DFT results

CdGaON (Pca2₁, #29), N_O, in equilibrium with the phases into which the crystal would decompose | r2SCAN with HSE06 band edges | defect formation energy ΔHD,q (q = 0, EF = EV): 1.91 eV | defect formation energy ΔHD,q (q = -1, EF = EV): 2.90 eV
Na5CuO2S (P4/mmm) | r2SCAN | ⟨V_Bader⟩(Na): 9.8 Å^3 | ⟨V_Bader⟩(Cu): 32.2 Å^3 | ⟨V_Bader⟩(O): 18.8 Å^3 | ⟨V_Bader⟩(S): 43.9 Å^3
Rb₂LiGaF₆ (R3̄m, #166) | r2SCAN | Rb root mean square displacement (1D RMSD) at 0 K: 0.048 Å | Li root mean square displacement (1D RMSD) at 0 K: 0.095 Å | Ga root mean square displacement (1D RMSD) at 0 K: 0.039 Å | F root mean square displacement (1D RMSD) at 0 K: 0.066 Å
Ag₃PSe₄ (Pmn2₁, #31), Ag 3d core-level photoemission, reference: silver, in space group 225 | r2SCAN | binding energy relative to the valence band maximum: 367.78 eV | binding energy shift ΔEB: -0.52 eV | initial-state CLS: -1.29 eV | screening contribution to ΔEB: 0.77 eV